Task: estimate the PBEsol result for WTi (Cmmm).
Answer: cell volume V (Z = 2) 62.56 Å³ and volume per atom 15.64 Å³

Q: What does PBEsol give for RuZrSr2O6 (P4/mmm)?
A: The cell volume V is 129.3 Å³ and the number of atoms in the cell is 10.